Computed values

Calculations on rutile VO2 (P42/mnm) with LDA (VWN) yield a magnetic moment of 0.96 μB per formula unit.
Calculations on As12Fe4Sc (Im-3) with r2SCAN meta-GGA yield a magnetic moment of 0.00 μB per formula unit.
Calculations on MnHfTi3N4 (P4/nmm) with r2SCAN meta-GGA yield a magnetic moment of 0.00 μB per formula unit.
With r2SCAN meta-GGA, we obtain for C2MoTa (R-3m) a magnetic moment of 0.00 μB per formula unit.
Calculations on FeLi3N2 (Ibam) with DFT (PBE) (remark: other calculations of this phase find no net moment) yield a magnetic moment of 0.98 μB per formula unit.
Calculations on Ge4Mn3MoSm2 (P-4m2) with r2SCAN meta-GGA (remark: 4f moments left out) yield a magnetic moment of 1.98 μB per formula unit.
Calculations on Cs2SSe3 (P2_1/c) with r2SCAN+rVV10 yield a magnetic moment of 0.00 μB per formula unit.
Calculations on CoCu4Ni2Pt (P4mm) with DFT-LDA (remark: another spin order may be lower) yield a magnetic moment of 2.13 μB per formula unit.
Calculations on Ba7SrSn8O16 (P1) with r2SCANh yield a magnetic moment of 0.00 μB per formula unit.
With r2SCAN meta-GGA, we obtain for AlCaSi2 (P-3m1) a magnetic moment of 0.00 μB per formula unit.
With r2SCAN meta-GGA, we obtain for AgBTe2 (I-42d) a magnetic moment of 0.00 μB per formula unit.
With r2SCAN+D4, we obtain for AsBi (R3) a magnetic moment of 0.00 μB per formula unit.